Computed values

Crystal  Symmetry  Method  Single-crystal elastic constant C11 [GPa]  Single-crystal elastic constant C12 [GPa]  Single-crystal elastic constant C13 [GPa]  Single-crystal elastic constant C33 [GPa]  Single-crystal elastic constant C44 [GPa]  Single-crystal elastic constant C14 [GPa]
ScSr$_3$Te$_8$Y$_3$  R$\bar{3}$m, no. 166  r²SCAN+rVV10  79.7  22.3  32.0  66.6  36.7  -15.4